Computed values

tetragonal MnO₂ (manganese dioxide) in P4₂/m, tetragonal by r²SCAN+U -> Néel temperature 97 K, mean-field ordering temperature 155 K, magnon band width 38 meV [experimental value: MnO2 (pyrolusite (β), P42/mnm): Néel temperature = 92 K (magnetic susceptibility)]
tetragonal NaPb in I4₁/acd, tetragonal by r²SCAN shifted to the HSE06 gap+SOC -> refractive index for 589 nm light polarised normal to the c axis 2.97, index of refraction for c-polarized light (589 nm) 2.59
rhombohedral CaZn(CO₃)₂ in R3̄, rhombohedral, Cl substituting for O by r²SCAN with HSE06 band edges -> no. of unpaired electrons for defect charge +1 0.00, no. of unpaired electrons for defect charge 0 1, no. of unpaired electrons for defect charge -1 0.00
MoP2 in C2/m by r2SCAN -> average QTAIM charge of Mo 0.92 e, average QTAIM charge of P -0.46 e
tetragonal Mg₂B₂₄C in P4̄n2, tetragonal by r2SCAN -> linear thermal expansion coefficient αa at 300 K 3.5 ×10⁻⁶ K⁻¹, thermal expansion coefficient along the b axis at 300 K 3.5 ×10⁻⁶ K⁻¹, linear thermal expansion coefficient along the c axis at 300 K 5.2 ×10⁻⁶ K⁻¹
tetragonal CaMg₂Pd₂ in I4/mmm, tetragonal by r2SCAN -> magnitude of the Mg quadrupole coupling constant 1.06 MHz, maximum magnesium nuclear quadrupole resonance (NQR) frequency 0.318 MHz, EFG Vzz (Pd) -5.11 ×10²¹ V/m², Pd-site field-gradient asymmetry parameter 0.00, magnitude of the Pd quadrupole coupling constant 81.6 MHz, maximum palladium nuclear quadrupole resonance (NQR) frequency 24.5 MHz
orthorhombic Sc₃AlO in Pmmm, orthorhombic by PBEsol -> incompressibility 98 GPa
monoclinic Sr₂ScSbO₆ in P2₁/c, monoclinic by HSE06 -> calculated min. direct gap 5.71 eV, calculated band-gap energy (incl. SOC) 5.71 eV, calculated min. direct gap (incl. SOC) 5.71 eV
hexagonal HfS₂ (hafnium disulfide) in P6₃/mmc, hexagonal, Cl substituting for S, in the growth that favours it most by r²SCAN+rVV10 with HSE06 band edges -> defect formation energy at mid-gap -0.35 eV
C3H9N3O3 in P-1 by r²SCAN+rVV10 -> avg. Bader vol. (C) 7.9 Å3, avg. Bader vol. (H) 4.8 Å3, avg. Bader vol. (O) 15.6 Å3, avg. Bader vol. (N) 13.1 Å3
rhombohedral Pd₄ZnAl₃ in R3̄m, rhombohedral by r2SCAN -> unscreened Drude ħω_p 7.78 eV, smallest principal value of unscreened ħω_p 7.29 eV, ħω of the lowest plasmon 17.41 eV, Q_LSP (−ε′/ε″) at 633 nm 4.2, solar absorptance at zero transmittance 23 %, light transmittance τv of a 10 nm layer 68 %
hexagonal Y₂Fe₆Co₆P₇ in P6̄, hexagonal by r2SCAN -> calculated energy band gap 0.0 eV
cubic EuNiH₃ in Pm3̄m, cubic, 151Eu Mössbauer spectrum by r2SCAN -> Eu Mössbauer isomer shift with respect to EuF₃ -9.4 mm/s, eQV_zz(Eu) 0.00 mm/s
SrCaY4Ag4Au2 in Imm2 by MS-B86bl -> N(E) within ~0.4 eV of EF 0.657 states/eV per atom, mixing enthalpy with respect to I4mm CaY₂Ag₂Au and I4mm SrY₂Ag₂Au 3.551 meV per atom
hexagonal MnPtGe in P6̄m2, hexagonal by r2SCAN -> Mn 3d orbital occupancy per atom 5.5, EF-referenced center of mass of the occupied Mn 3d partial DOS -3.40 eV, Pt 5d orbital occupancy per atom 9.0, EF-referenced center of mass of the occupied Pt 5d partial DOS -4.20 eV, Ge 4s orbital occupancy per atom 1.5, EF-referenced center of mass of the occupied Ge 4s partial DOS -9.46 eV
tetragonal ordered Mg₀.₅Zn₀.₅La (110) in P4/mmm, tetragonal, 10.7 Å film by HISS -> WF 2.8 eV
TlCoO2 in Cmc21, (010) surface by r2SCAN -> surface IP 4.4 eV
YTe on InAlAs2(001) by r²SCAN with HSE06 band edges (remark: this method failed its lab check) -> Schottky barrier to the conduction band 0.26 eV, Schottky barrier to the valence band 1.10 eV
tetragonal CdNpMoO₆ in P4₂nm, tetragonal by r²SCAN+U -> magnetization M 0.3 μ_B/atom
orthorhombic Ca₂BiVO₆ (010) in Cmc2₁, orthorhombic by r²SCAN+rVV10 -> surface semi-local DFT ionization potential (IP) 6.90 eV, surface electron affinity χ from a semilocal functional 3.74 eV
tetragonal CsRb₂PdF₅ in P4/mbm, tetragonal by r2SCAN -> average QTAIM charge of Cs 0.91 e, average QTAIM charge of Rb 0.90 e, average QTAIM charge of Pd 1.04 e, average QTAIM charge of F -0.75 e
Mg2AuAs in Fm-3m by r2SCAN -> wavenumber of the lowest-lying optical phonon at the Brillouin zone centre (negative if imaginary) 46.91 cm⁻¹
Tl2SrPaBr8 in P2/m by r²SCAN+rVV10 -> magnitude of ms(Pa) with SOC 0.89 μ_B, total spin mag. moment incl. SO coupling 0.93 μB per formula unit
monoclinic WCl₅ (tungsten pentachloride) in C2/m, monoclinic by HSE06 -> largest unsigned sphere-projected magnetic moment among tungsten sites 0.57 μ_B